Simulation summary

rVV10 run on GaCl2I (P-1) finished: volume = 31.3 Å³/atom
r²SCAN+rVV10 run on Bi2Sr2O2Te3 (C2/m), at a temperature of 300 K finished: median v_g of heat-carrying phonons along the direction of lowest κ = 0.92 km/s, median phonon scattering time for heat-carrying modes in the direction of poorest heat conduction = 15 ps
r²SCAN run on SmDyEr2N4 (P2/m) finished: electron effective mass along an axis tilted 4 degrees from [10−1] = 0.18 m_e, conduction-band effective mass normal to that direction = 0.19 m_e
r²SCAN run on Zr2TiN (P63/mmc), (10-12) surface finished: surface energy γ = 1.74 J/m^2
r²SCAN run on CoV4Nb (F-43m) (remark: doubtful; without LO-TO splitting) finished: highest optical phonon frequency at Γ = 410 cm^-1
r²SCAN run on In4MnCaS8 (R3m) finished: stiffness coefficient c11 = 101 GPa, stiffness coefficient c12 = 58.1 GPa, stiffness coefficient c13 = 48.3 GPa, stiffness coefficient c33 = 92.4 GPa, stiffness coefficient c44 = 14.1 GPa, stiffness coefficient c14 = 10.3 GPa
evGW0@r²SCAN run on PbCaTe2 (R-3m) finished: calculated bandgap = 2.31 eV
r²SCAN shifted to the HSE06 gap run on CsLaPdO3 (C2/m) finished: calculated onset–gap separation (E_onset − E_gap) = 1.12 eV, E_onset (direct absorption, α = 10/μm) = 3.51 eV, 589 nm absorption coefficient due to k-conserving transitions = 0.00 per μm, ideal solar cell efficiency for a 0.5 μm thick absorber with direct absorption only = 2.8 %
r²SCAN run on Al4CdSbAs3Se (Pm), +1.5% biaxial strain parallel to (100) finished: orientationally averaged effective hole mass (harmonic average) = 0.307 m_e, strain energy = 4.746 meV/atom, mean in-plane stress (negative in compression) = 2.027 GPa
r²SCAN+rVV10 run on C16H20Te2 (P-1) (remark: doubtful) finished: CBM effective mass = 1.95 m_e
r²SCAN run on Rh4MgSc3 (R-3m) finished: zz component of the Mg electric-field-gradient tensor in its principal axis system = -0.03 ×10²¹ V/m²
optB88-vdW run on Ba2CoPtN (P4/mmm), at 4 GPa finished: density of states within about 0.4 eV of the Fermi energy = 0.449 states/eV per atom, maximum atom-resolved spin moment = 0.861 μ_B
HSE06 run on ZnCa3O4 (Pmn21) finished: calculated largest gap near E_F = 3.984 eV, calculated electronic gap between occupied and empty levels = 3.984 eV
r²SCAN with HSE06 band edges run on HfTa/a-HfO2 (remark: a learned potential made the glass; doubtful) finished: p-SBH = 4.274 eV
HSE06 + SOC run on GeSb2Te4 (Pbam) finished: Seebeck coefficient S of the undoped material at 300 K = -81 μV K⁻¹, Seebeck coefficient S of the undoped material at 600 K = -50 μV K⁻¹, Seebeck coefficient S of the undoped material at 900 K = -46 μV K⁻¹
r²SCAN+rVV10 run on VNbSe4 (P2/m) finished: partial DOS of Nb 4d states at E_F per eV and Nb atom = 0.33, partial DOS of V 3d states at E_F per eV and V atom = 0.64, partial DOS of Se 4p states at E_F per eV and Se atom = 0.13